DFT results

When LuGaH$_4$F$_2$ (I4/mmm) is calculated with GGA-PBEsol, the m$_e$* is 0.34 m0.

When CsKTl$_2$Se$_4$ (I4) is calculated with r²SCAN, the m$_e$* is 0.38 m0.

When Zn3Al3SbAs2Se3 (Cm) is calculated with LDA, the m$_e$* is 0.11 m0.

We ran r²SCAN on cubic perovskite BaSiO3 (Pm-3m) and found that its m$_e$* is 0.25 m0.

We ran TASK on a sheet of ZrSnS$_4$ (C2/m) (thickness of 2 layers) and found that its m$_e$* is 0.78 m0.

When InGaTe2 (P3m1) is calculated with TASK (remark: doubtful), the m$_e$* is 0.15 m0.

We ran r²SCAN+rVV10 on Tl$_2$Pb(SeO$_4$)$_2$ (R$\bar{3}$m) and found that its m$_e$* is 0.69 m0.

When Sr$_4$P$_2$O (P2$_1$/m) is calculated with r²SCAN+rVV10, the m$_e$* is 0.27 m0.